DFT results

the Sr₂Ru₃O₁₀(100)/tetragonal GeO₂(110) interface was studied in r²SCAN+rVV10 with HSE06 band edges (remark: this method failed a lab check: a barrier's change between two metals on one substrate), where its electron Schottky barrier equals -0.0804 eV and its hole Schottky barrier equals 3.83 eV.

the SrO(001)–Zr(0001) interface was studied in r²SCAN+rVV10 with HSE06 band edges, where its electron Schottky barrier equals 0.75 eV.

Within r²SCAN with hybrid band edges, a-Ti₀.₈Ga₀.₂O₁.₆₃N₀.₁₈ deposited on GaN (remark: a learned potential made the glass; this method failed a lab check: barrier for electrons) is found to have a CBO (Ti₀.₈Ga₀.₂O₁.₆₃N₀.₁₈ relative to GaN) of 0.575 eV.

Within r²SCAN+rVV10 with HSE06 band edges, Pnma HfSi(210) on R-3m CdCN2(01-12) (remark: this method failed a lab check: a barrier's change between two metals on one substrate) is found to have an electron Schottky barrier of 1.74 eV and a hole Schottky barrier of 1.85 eV.